r2SCAN meta-GGA run on CeCuOS in P4/nmm finished: electrons per atom (filled shells, Ce 5d) = 1.3, band centre from the valence band top (filled shells, Ce 5d) = -5.33 eV, electrons per atom (filled shells, Ce 4f) = 1.2, band centre from the valence band top (filled shells, Ce 4f) = -0.67 eV, electrons per atom (filled shells, Cu 3d) = 9.8, band centre from the valence band top (filled shells, Cu 3d) = -3.40 eV
r2SCAN meta-GGA run on Y3SiS2 in P-3m1 finished: electrons per atom (filled shells, Y 4d) = 2.0, electrons per atom (filled shells, Si 3p) = 3.2, band centre from the Fermi level (filled shells, Si 3p) = -1.65 eV, electrons per atom (filled shells, S 3p) = 4.7, band centre from the Fermi level (filled shells, S 3p) = -5.16 eV
r2SCAN meta-GGA run on Ca2Ag2Sn3 in Cmcm finished: electrons per atom (filled shells, Ag 4d) = 9.8, band centre from the Fermi level (filled shells, Ag 4d) = -5.03 eV, electrons per atom (filled shells, Sn 5s) = 1.6, band centre from the Fermi level (filled shells, Sn 5s) = -7.40 eV, electrons per atom (filled shells, Sn 5p) = 3.4, band centre from the Fermi level (filled shells, Sn 5p) = -2.34 eV
r²SCAN+rVV10 run on Sr4P2Te in Fd-3m finished: electrons per atom (filled shells, P 3p) = 5.0, band centre from the valence band top (filled shells, P 3p) = -0.49 eV, electrons per atom (filled shells, Te 5s) = 1.8, band centre from the valence band top (filled shells, Te 5s) = -9.83 eV, electrons per atom (filled shells, Te 5p) = 5.4, band centre from the valence band top (filled shells, Te 5p) = -1.44 eV
r2SCAN meta-GGA run on WPt4Cu in C2/m finished: electrons per atom (filled shells, W 5d) = 4.8, band centre from the Fermi level (filled shells, W 5d) = -3.84 eV, electrons per atom (filled shells, Pt 5d) = 8.9, band centre from the Fermi level (filled shells, Pt 5d) = -3.77 eV, electrons per atom (filled shells, Cu 3d) = 9.7, band centre from the Fermi level (filled shells, Cu 3d) = -2.81 eV
r²SCAN+rVV10 run on C2H12F5N6Sb in C2/m finished: electrons per atom (filled shells, Sb 5s) = 1.6, band centre from the valence band top (filled shells, Sb 5s) = -4.92 eV, electrons per atom (filled shells, Sb 5p) = 1.2, band centre from the valence band top (filled shells, Sb 5p) = -3.44 eV, electrons per atom (filled shells, C 2p) = 1.8, band centre from the valence band top (filled shells, C 2p) = -6.08 eV
r2SCAN meta-GGA run on PbGa2S4 in Fddd finished: electrons per atom (filled shells, S 3p) = 4.6, band centre from the valence band top (filled shells, S 3p) = -2.00 eV
r2SCAN meta-GGA run on AgRuF6 in F-43m finished: electrons per atom (filled shells, Ag 4d) = 10, band centre from the valence band top (filled shells, Ag 4d) = -0.44 eV, electrons per atom (filled shells, Ru 4d) = 5.2, band centre from the valence band top (filled shells, Ru 4d) = -4.64 eV, electrons per atom (filled shells, F 2p) = 5.5, band centre from the valence band top (filled shells, F 2p) = -3.39 eV
r2SCAN meta-GGA run on Ba3WN4 in Pbca finished: electrons per atom (filled shells, Ba 5p) = 6.0, band centre from the valence band top (filled shells, Ba 5p) = -11.86 eV, electrons per atom (filled shells, W 5d) = 3.9, band centre from the valence band top (filled shells, W 5d) = -2.79 eV, electrons per atom (filled shells, N 2p) = 4.4, band centre from the valence band top (filled shells, N 2p) = -1.47 eV
r2SCAN meta-GGA run on L12 NpGa3 finished: electrons per atom (filled shells, Np 6d) = 3.1, band centre from the Fermi level (filled shells, Np 6d) = -2.91 eV, electrons per atom (filled shells, Np 5f) = 4.0, band centre from the Fermi level (filled shells, Np 5f) = -1.17 eV, electrons per atom (filled shells, Ga 4s) = 1.0, band centre from the Fermi level (filled shells, Ga 4s) = -5.92 eV
r2SCAN meta-GGA run on HfZrMoPt in F-43m finished: electrons per atom (filled shells, Hf 5d) = 2.9, band centre from the Fermi level (filled shells, Hf 5d) = -2.58 eV, electrons per atom (filled shells, Zr 4d) = 3.0, band centre from the Fermi level (filled shells, Zr 4d) = -2.59 eV, electrons per atom (filled shells, Mo 4d) = 5.6, band centre from the Fermi level (filled shells, Mo 4d) = -1.61 eV
r2SCAN meta-GGA run on CsCeO(AsO4) in C2/c finished: electrons per atom (filled shells, As 4s) = 0.6, band centre from the valence band top (filled shells, As 4s) = -7.82 eV, electrons per atom (filled shells, As 4p) = 1.2, band centre from the valence band top (filled shells, As 4p) = -4.17 eV, electrons per atom (filled shells, O 2p) = 4.9, band centre from the valence band top (filled shells, O 2p) = -1.76 eV
r2SCAN meta-GGA run on Pt2AuAl in P4/mmm finished: electrons per atom (filled shells, Pt 5d) = 9.1, band centre from the Fermi level (filled shells, Pt 5d) = -3.60 eV, electrons per atom (filled shells, Au 5d) = 9.7, band centre from the Fermi level (filled shells, Au 5d) = -4.08 eV, electrons per atom (filled shells, Al 3p) = 2.2, band centre from the Fermi level (filled shells, Al 3p) = -5.24 eV
r2SCAN meta-GGA run on Sc5ZrAu4 in P4/mmm finished: electrons per atom (filled shells, Sc 3d) = 1.8, band centre from the Fermi level (filled shells, Sc 3d) = -2.07 eV, electrons per atom (filled shells, Zr 4d) = 3.3, band centre from the Fermi level (filled shells, Zr 4d) = -0.94 eV, electrons per atom (filled shells, Au 5d) = 9.6, band centre from the Fermi level (filled shells, Au 5d) = -5.21 eV
r²SCAN+U run on YCu3O2(SeO3)2Cl in Pmmn finished: electrons per atom (filled shells, Y 4d) = 1.0, band centre from the valence band top (filled shells, Y 4d) = -4.27 eV, electrons per atom (filled shells, Cu 3d) = 9.2, band centre from the valence band top (filled shells, Cu 3d) = -3.55 eV, electrons per atom (filled shells, Se 4p) = 2.1, band centre from the valence band top (filled shells, Se 4p) = -5.87 eV
r2SCAN meta-GGA run on Sc5As4S in I4/m finished: electrons per atom (filled shells, S 3p) = 4.8, band centre from the Fermi level (filled shells, S 3p) = -4.95 eV